crystal; symmetry; method; remark; result
rhombohedral nickel cobalt oxide (NiCoO2); R-3m, rhombohedral; r2SCAN+U; -; unit cell volume (hexagonal axes, Z = 3) 112.8 Å³
tetragonal ordered Zr2Si0.75Ge0.25; P422, tetragonal; PET-OMat-S (machine-learned potential); -; unit cell volume (12 atoms) 235.8 Å³
cubic Pb2ScTaO6; Fm-3m; SevenNet-l3i5 (machine-learned potential); -; unit cell volume (Z = 4) 552.4 Å³
Nb2O5; C2/c; r²SCAN; -; "volume of the conventional unit cell 391.2 Å³; number of atoms in the cell 28"
orthorhombic V-Cr-Mn compound V6CrMn; Amm2, orthorhombic; r²SCAN; -; unit-cell volume (Z = 2) 207.2 Å³
GdMnGe2O7; Cmme; r2SCAN+U; -; "volume of the conventional unit cell 505.6 Å³; number of atoms in the cell 44"
cubic strontium titanate; Pm-3m, cubic; LAK; -; cell volume V (Z = 1) 61.29 Å³
tetragonal lead calcium zirconium oxide (PbCaZr2O6); I-42m, tetragonal; LDA; -; "cell volume V (Z = 2) 262.6 Å³; volume per atom 13.13 Å³"
Zr2AgNi3In2; P-4m2; SevenNet-0 (machine-learned potential); doubtful: it relaxed to a cell whose proportions differ from the given one's by over 8%; volume of the unit cell (Z = 1) 134.4 Å³
LuBiO3; P21/m; r2SCANh; -; "volume of the unit cell 139.7 Å³; number of atoms in the cell 10"
monoclinic bismuth orthoborate; Cc, monoclinic; HSE; -; "unit-cell volume 260.0 Å³; number of formula units Z 4"
cubic rhenium silicide (ReSi7); P-43m, cubic; r²SCAN; -; "unit-cell volume 163.4 Å³; number of formula units Z 1"
monoclinic MnBrCl2; C2/m, monoclinic; r2SCAN+U+rVV10; -; "conventional cell volume 399.5 Å³; number of formula units Z 4; volume per atom 24.97 Å³"
D023 hafnium trialuminide; -; revTPSS; -; "volume of the unit cell (Z = 4) 268.3 Å³; volume per atom 16.77 Å³"
Ba2IrI2; R-3m; vdW-DF3-opt2; -; "unit-cell volume (hexagonal axes) 626.2 Å³; number of formula units Z 3"
orthorhombic Zr2Pb2N3F3; Pmmm, orthorhombic; GGA-PBE; -; "unit-cell volume 154.2 Å³; number of formula units Z 1; volume per atom 15.42 Å³"
Si2H4O2SSe; Pc; rVV10; -; "conventional cell volume 295.5 Å³; number of formula units Z 2"
triclinic KSi2BS6; P1, triclinic; r²SCAN; -; unit cell volume (Z = 1) 272.5 Å³
orthorhombic PdCoPAs; Pmm2, orthorhombic; GGA-PBEsol; -; "unit cell volume 113.8 Å³; number of formula units Z 2"
cubic lutetium scandium nitride (LuSc3N4); P-43m, cubic; GGA-PBEsol; -; "volume of the conventional unit cell 118.1 Å³; number of atoms in the cell 8"
cubic strontium copper tellurate; Fm-3m, cubic; MACE-MPA-0 (machine-learned potential); -; unit-cell volume (Z = 4) 520.4 Å³
tetragonal rubidium potassium calcium hydride (RbKCaH4); I4mm, tetragonal; HSE; -; unit cell volume (14 atoms) 288.0 Å³
triclinic V2Cs2TeSSe4; P1, triclinic; N12; doubtful: it relaxed to a cell whose proportions differ from the given one's by over 8%; "conventional cell volume 318.5 Å³; number of formula units Z 1; volume per atom 31.85 Å³"
Ti3AlO; Cmcm; r2SCAN+D3(BJ); -; volume of the conventional unit cell (Z = 4) 269.3 Å³
Ba3Ru2O7; I4/mmm; GGA-PBE; -; conventional cell volume (24 atoms) 354.2 Å³
monoclinic rubidium potassium iodide (RbK5I6); C2/m, monoclinic; PBE+D3(BJ); -; "cell volume 1048 Å³; number of formula units Z 2"
orthorhombic tin monoxide; Pmc21, orthorhombic; optB86b-vdW; -; "volume of the conventional unit cell 152.1 Å³; number of atoms in the cell 8; volume per atom 19.01 Å³"
tetragonal Hf-Ag compound Hf2Ag; I4/mmm, tetragonal; PET-OMat-S (machine-learned potential); -; "unit cell volume 124.5 Å³; number of atoms in the cell 6"
orthorhombic manganese cobalt silicide (Mn2CoSi); Pnma, orthorhombic; r2SCAN+rVV10; -; "cell volume V (16 atoms) 189.9 Å³; volume per atom 11.87 Å³"
B20 NiSi; P213; r2SCAN+rVV10; -; "cell volume V 88.44 Å³; number of atoms in the cell 8"
CeNiGa2; Cmcm; r²SCAN; -; unit cell volume (Z = 4) 297.3 Å³
rhombohedral Pd-Zn-In compound Pd3ZnIn3; R-3m, rhombohedral; r²SCAN; -; "unit cell volume (hexagonal axes) 387.7 Å³; number of atoms in the cell 21"